Computed values

Crystal	Symmetry	Case	Method	Remark	Result	lab value
BaHgSn	P63mc	-	r2SCAN+rVV10	-	modulus of rigidity 25 GPa; E 62 GPa	-
cubic perovskite CsCaBr3	Pm-3m	-	DFT (PBEsol)	-	lowest q = 0 optical phonon frequency ν_opt (minus sign if imaginary) 28.67 cm^-1	-
BaCu2SnTe4	No. 40	-	r2SCAN+rVV10	-	D_calc 5.88 g/cm³; energy relative to competing phases 23 meV atom⁻¹; cohesion energy 3.63 eV per atom	-
Sr5In3	No. 140	-	r2SCAN+rVV10	-	formation enthalpy -0.45 eV per atom	-
Ho5Ni3Be	No. 12	-	DFT (r2SCAN)	-	mean atomic volume 20.8 Å3/atom	-
LiHg2GaSe4	No. 82	-	r2SCAN+rVV10	-	maximum eigenvalue of the hole effective-mass tensor 0.85 m₀; VB1–VB2 splitting at the VBM 0.00 eV; minimum energy separation to the next conduction band for states near the CBM 1.93 eV; closest approach in energy of the top valence band to the next lower band around the VBM 0.00 eV	-
BePt(CN)2	No. 160	-	DFT (r2SCAN)	-	D_calc 6.69 g/cm³; energy relative to competing phases 325 meV atom⁻¹; cohesion energy 5.79 eV per atom	-
La(CO3)F	P-62m	-	DFT (r2SCAN)	-	D_calc 4.84 g/cm³; cohesion energy 6.42 eV per atom	-
BaPtSb2	No. 63	-	r2SCAN+rVV10	-	computed band-gap energy 0.00 eV	-
RbFeF3	No. 2	-	r2SCAN+U	-	highest magnetic moment on any atom 3.44 μ_B; magnetization 0.30 T; magnetic energy difference ΔE = E_other − E_FM (lowest-energy other order) -18 meV per magnetic atom	RbFeF3 (Pm-3m): ordered moment 4.6 μB (for Fe); RbFeF3 (phase not stated): saturation moment per atom 0.103 μB (1.46 K, weak spontaneous moment)
MoVC2	No. 164	-	revPBE	-	mean atomic volume 10.1 Å3/atom	-
rutile MgF2	No. 136	+0.8% biaxial strain in the (001) plane	PBE+D3	-	computed E_g^dir 6.816 eV	unstrained MgF2 (P42/mnm): band gap 12.2 eV
L12 TiPd3	-	on the lattice of TiZn3	DFT (PBE)	doubtful	D(E) averaged from about 0.2 eV below to about 0.2 eV above E_F 0.355 states/eV per atom	-
Nb2GaC MAX phase	No. 194	-	DFT (PBEsol)	-	minimum eigenvalue of the electron-phonon resistivity tensor ρ_e-ph at room temperature 16.83 micro-ohm cm; ratio of the resistivity along the least conductive direction to that along the most conductive 2.47; phonon-limited electrical resistivity at 77 K from the Ziman formula 2.50 micro-ohm cm; temperature coefficient of the phonon-limited resistivity at room temperature 0.40 % per K; τ_Drude(300 K) 11.4 fs; PBEsol plasma energy 4.52 eV	-
WSSe	No. 160	isolated sheet, 2 layers	PET-OMat-S+D3(BJ) (machine-learned potential)	-	energy of cleavage 0.58 J/m2	-
KLuCl4	No. 13	-	DFT (PBE)	-	net spin moment 0.00 μB per atom	-